DFT results

Within r2SCAN+rVV10, BaSr3Ni (I4mm, #107) is found to have a reflectance (450 nm) of 54 %, a reflectance (550 nm) of 60 %, a reflectance (633 nm) of 59 % and a reflectance (650 nm) of 58 %. Mg2In2S5 (P-3m1, #164) was studied in r2SCAN+rVV10, where its calculated band gap equals 1.6 eV. ordered Mg0.5Hg0.5O (R-3m, #166) was studied in r²SCAN, where its bulk modulus equals 107 GPa. Within r²SCAN, ordered AgAlSe0.5S1.5 (C2, #5) (remark: signs depend on the cell's orientation) is found to have a Pockels coefficient (r32) of 1.66 pm/V, a Pockels coefficient (r43) of 1.53 pm/V, a Pockels coefficient (r12) of -1.29 pm/V, a Pockels coefficient (r52) of 1.19 pm/V, a Pockels coefficient (r41) of 1.10 pm/V and a Pockels coefficient (r61) of -1.08 pm/V. Bi25MnO40 (C2, #5) was studied in r2SCAN+U, where its mean Bader basin volume (Bi) equals 20.2 Å³, its mean Bader basin volume (Mn) equals 7.5 Å³ and its mean Bader basin volume (O) equals 14.5 Å³. Within r²SCAN, V2Cr3Si (P2/m, #10) is found to have a magnetic moment of 0.0 μB per atom. Within r²SCAN, Ba2Ca2Ni3C5 (C2/m) (remark: metallic, and in good metals electrons carry most of the heat) is found to have a bulk over shear modulus of 2.93, a longitudinal sound speed of 4.77 km/s, a transverse sound speed of 2.31 km/s, a mean sound speed of 2.60 km/s, a Debye temperature of 295 K and a minimum lattice thermal conductivity of 0.76 W/(m K). Within r2SCAN+rVV10, LaCeGeI2 (P3m1, #156) is found to have an energy above hull of 2 meV/atom, a cohesive energy of 4.54 eV/atom and a density of 5.43 g/cm³.